First-principles data

Q: What does r²SCAN+rVV10 give for Ba₂LaMnSe₅ in #36?
A: The average partial charge on barium by Bader partitioning is 1.46 e, the average partial charge on lanthanum by Bader partitioning is 1.83 e, the average partial charge on manganese by Bader partitioning is 1.08 e and the average partial charge on selenium by Bader partitioning is -1.16 e.

Q: What does r²SCAN+rVV10 give for Ba₂BiInSe₅ in #36 (at a temperature of 300 K)?
A: The a-axis lattice thermal conductivity of a single 100 nm grain is 1.7 W/m-K, the single-grain lattice thermal conductivity κl (b axis, 100 nm grain) is 0.53 W/m-K and the κL along c in a single 100 nm grain is 0.66 W/m-K.

Q: What does DFT-r2SCAN give for Rh3InPbS2 in R-3m?
A: The bulk elastic modulus is 105 GPa.

Task: estimate the a dielectric-dependent hybrid + SOC result for KNbO3/Sr0.5Ca0.5SnO3 on BaGeO3(001) (remark: this method failed a lab check: barrier for electrons).
Answer: conduction-band edge of the second layer above that of the first layer 1.361 eV